Crystal	Symmetry	Functional	Remark	Result
Li₄HF₃	Pm-3m, no. 221	r²SCAN	-	unit cell volume 63.09 Å³; number of formula units Z 1; volume per atom 7.886 Å³
PbMg	Pmma, no. 51	EAM (force field)	doubtful: it relaxed to a cell whose proportions differ from the given one's by over 8%	unit cell volume 102.7 Å³; number of formula units Z 2
CrRu8	I4/mmm	PET-OMat-S (machine-learned potential)	-	unit cell volume 245.4 Å³; number of formula units Z 2
Hf₅Si₃B	P6₃/mcm, no. 193	GGA-PBEsol	-	unit cell volume 294.8 Å³; number of atoms in the cell 18
PtY₁₁F₃₆	P1, no. 1	r²SCAN	-	unit cell volume 554.9 Å³; number of atoms in the cell 48
tetragonal TiBaO₃	-	SOGGA	-	unit cell volume (5 atoms) 62.73 Å³
AgLi₃Sc₄Se₈	I-4, no. 82	GGA-PBEsol	-	unit cell volume (32 atoms) 658.0 Å³
Ru₂TaY	Fm-3m, no. 225	r²SCAN	-	unit cell volume (16 atoms) 276.0 Å³; volume per atom 17.25 Å³